[r2SCAN+rVV10] Zn3BeTe4 (P-43m, no. 215), (100) surface, top layer half a layer of Zn, then 2 Te: shift of the outer Zn atoms toward the vacuum, relative to the slab midplane = -1.31 Å
[r²SCAN] breyite (calcium metasilicate) (P-1, no. 2), (001) surface, top layer 2 O, then O: shift of the outer O atoms toward the vacuum, relative to the slab midplane = -0.07 Å
[r²SCAN] W3P (I-42m, no. 121), (100) surface, top layer W, then P, 2 W and 2 W: shift of the outer W atoms toward the vacuum, relative to the slab midplane = -0.28 Å
[r²SCAN] CaReO4Cl·2H2O (Cmcm, no. 63), (110) surface, top layer Ca, then O: shift of the outer Ca atoms toward the vacuum, relative to the slab midplane = -0.32 Å
[r²SCAN] Ag3PS4 (Pmn21), (010) surface, ending in 2 S over 2 Ag: shift of the outer S atoms toward the vacuum, relative to the slab midplane = 0.10 Å
[r²SCAN] Sc4Pd2AuZn (R-3m, no. 166), (01-18) surface, top layer Pd, then Sc4AuZn: shift of the outer Pd atoms toward the vacuum, relative to the slab midplane = -0.40 Å
[r²SCAN] AuSnIrS3 (Cmcm, no. 63), (010) surface, top layer Au, then Sn: shift of the outer Au atoms toward the vacuum, relative to the slab midplane = -0.74 Å
[r2SCAN+rVV10] Cd3BeSe4 (P-43m), (100) surface, ending in half a plane of Cd over 2 Se: shift of the outer Cd atoms toward the vacuum, relative to the slab midplane = -1.27 Å